DFT results

According to r²SCAN+U, BaCrO7P2 in P-1 has a phonon entropy at 50 K of 19 J/(mol K), a phonon entropy at 100 K of 60 J/(mol K), a phonon entropy at 200 K of 139 J/(mol K), a phonon entropy at 298 K of 205 J/(mol K), a phonon entropy at 600 K of 353 J/(mol K) and a phonon entropy at 1000 K of 481 J/(mol K).
According to r²SCAN, Al2SiO in I-42d has a phonon entropy at 50 K of 5.6 J/(mol K), a phonon entropy at 100 K of 20.4 J/(mol K), a phonon entropy at 200 K of 54.4 J/(mol K), a phonon entropy at 298 K of 84.0 J/(mol K), a phonon entropy at 600 K of 146.4 J/(mol K) and a phonon entropy at 1000 K of 195.6 J/(mol K).
At the r²SCAN level, alpha-pentalithium gallate (Li5GaO4) shows a phonon entropy at 50 K of 4 J/(mol K), a phonon entropy at 100 K of 21 J/(mol K), a phonon entropy at 200 K of 80 J/(mol K), a phonon entropy at 298 K of 142 J/(mol K), a phonon entropy at 600 K of 287 J/(mol K) and a phonon entropy at 1000 K of 407 J/(mol K).
According to r²SCAN, half-Heusler MnNiSb in F-43m has a phonon entropy at 50 K of 7.2 J/(mol K), a phonon entropy at 100 K of 29.7 J/(mol K), a phonon entropy at 200 K of 69.3 J/(mol K), a phonon entropy at 298 K of 96.6 J/(mol K), a phonon entropy at 600 K of 147.3 J/(mol K) and a phonon entropy at 1000 K of 185.4 J/(mol K).
According to r²SCAN+rVV10, barium trisulfide (BaS3) in P2_12_12 has a phonon entropy at 50 K of 20.8 J/(mol K), a phonon entropy at 100 K of 55.6 J/(mol K), a phonon entropy at 200 K of 107.2 J/(mol K), a phonon entropy at 298 K of 142.4 J/(mol K), a phonon entropy at 600 K of 208.8 J/(mol K) and a phonon entropy at 1000 K of 258.8 J/(mol K).
According to r²SCAN, Mn2S4Ti in Cm has a phonon entropy at 50 K of 16.1 J/(mol K), a phonon entropy at 100 K of 60.2 J/(mol K), a phonon entropy at 200 K of 144.2 J/(mol K), a phonon entropy at 298 K of 205.8 J/(mol K), a phonon entropy at 600 K of 322.0 J/(mol K) and a phonon entropy at 1000 K of 410.2 J/(mol K).
According to r²SCAN+U, CrCuMn2O6 in P1 has a phonon entropy at 50 K of 5 J/(mol K), a phonon entropy at 100 K of 28 J/(mol K), a phonon entropy at 200 K of 95 J/(mol K), a phonon entropy at 298 K of 161 J/(mol K), a phonon entropy at 600 K of 310 J/(mol K) and a phonon entropy at 1000 K of 431 J/(mol K).
According to r²SCAN+U, Al3FeO8Sr2 in P2_1 has a phonon entropy at 50 K of 20 J/(mol K), a phonon entropy at 100 K of 71 J/(mol K), a phonon entropy at 200 K of 178 J/(mol K), a phonon entropy at 298 K of 267 J/(mol K), a phonon entropy at 600 K of 468 J/(mol K) and a phonon entropy at 1000 K of 636 J/(mol K).